Calculated properties

With r2SCAN, we obtain for BaNiPdSn2 (I-4m2) a bandgap calculated with spin–orbit coupling (SOC) of 0.00 eV.